Simulation summary

r2SCAN+rVV10 run on Ba₄Te₃S [Pmmm, #47] finished: main component Vzz of the EFG tensor at S = 1.09 ×10²¹ V/m², S-site field-gradient asymmetry parameter = 0.82, absolute value of the nuclear quadrupole coupling constant of sulfur = 1.83 MHz, S NQR frequency ν_NQR (highest line) = 1.01 MHz
r²SCAN run on Ru₂CrAl [P4/mmm, #123] finished: main component Vzz of the EFG tensor at Ru = -4.18 ×10²¹ V/m², Ru-site field-gradient asymmetry parameter = 0.52, absolute value of the nuclear quadrupole coupling constant of ruthenium = 46.5 MHz, Ru NQR frequency ν_NQR (highest line) = 13.3 MHz, main component Vzz of the EFG tensor at Cr = 3.23 ×10²¹ V/m², Cr-site field-gradient asymmetry parameter = 0.00
r²SCAN run on Ca₂ScMgO [P4/mmm, #123] finished: main component Vzz of the EFG tensor at O = -2.34 ×10²¹ V/m², O-site field-gradient asymmetry parameter = 0.00, absolute value of the nuclear quadrupole coupling constant of oxygen = 1.45 MHz, O NQR frequency ν_NQR (highest line) = 0.435 MHz
r²SCAN run on Ta₂FeCo₃ [R3̄m, #166] finished: main component Vzz of the EFG tensor at Ta = -0.22 ×10²¹ V/m², Ta-site field-gradient asymmetry parameter = 0.00, absolute value of the nuclear quadrupole coupling constant of tantalum = 16.9 MHz, Ta NQR frequency ν_NQR (highest line) = 3.62 MHz, main component Vzz of the EFG tensor at Fe = -0.55 ×10²¹ V/m², Fe-site field-gradient asymmetry parameter = 0.00